compound; symmetry; system; theory; result
MgZrCoIn; P4222; -; PET-OMat-S (machine-learned potential); bulk modulus 82 GPa
F₇K₃Pa; Cm, #8; -; r2SCAN; site moments (Pa) 0.78 μB
CdGd₄Ru; F-43m, #216; -; r2SCAN; "log moment slope with log volume 0.15; hydrostatic bulk modulus 57.6 GPa"
Sr5Si2N6; C2/c; -; r2SCAN; "electron Frohlich coupling 1.88; electron polaron binding 84 meV; electron polaron mass 0.61 m_e; hole Frohlich coupling 3.67; hole polaron binding 168 meV; mean longitudinal polar phonon 43 meV"
Ho5SiS5; C2/m; (101) surface; r2SCAN; work function 3.3 eV
C₅Ta₂W₃; P-6m2, #187; -; vdW-DF2; formation energy -0.2 eV/atom
GaSe2; P-1; -; r2SCAN+rVV10; "shear modulus 13.9 GPa; Young's modulus 34.8 GPa; Poisson ratio 0.25; density 4.92 g/cm³; hydrostatic bulk modulus 19.2 GPa; universal anisotropy index 3.9"
LiH2PO2; C2/m; -; r2SCAN+rVV10; "hole density of states mass 6.5 m_e; effective density of valence states at 300 K 4.2e+20 per cm³; distance to the next valence band 0.28 eV"
CoIrRuTa; Pmmm, #47; -; r2SCAN + spin-orbit coupling; "orbital moments (spins along b, Co) 0.058 μB; orbital moments (spins along b, Ru) -0.010 μB; orbital moments (spins along a, Co) 0.063 μB"
Co₄GaMn₂Si; R-3m, #166; -; r2SCAN; "states at the Fermi level per eV per atom of its element (Mn 3d) 0.49; states at the Fermi level per eV per atom of its element (Co 3d) 0.42; states at the Fermi level per eV per atom of its element (Ga 4s) 0.016; states at the Fermi level per eV per atom of its element (Ga 4p) 0.13; states at the Fermi level per eV per atom of its element (Si 3p) 0.14"
trirutile-type Al₂O₆Te; -; negative charge carriers (e⁻); HSE06 + spin-orbit coupling; "Seebeck coefficient at 300 K (doping 1e+18 per cm³) -390 μV/K; Seebeck coefficient at 300 K (doping 1e+19 per cm³) -201 μV/K; Seebeck coefficient at 300 K (doping 1e+20 per cm³) -63 μV/K"
As₂O₃ (diarsenic trioxide); P2₁, #4; nanosheet, layer number N = 1; r2SCAN+D3(BJ); cleavage energy 0.3 J/m2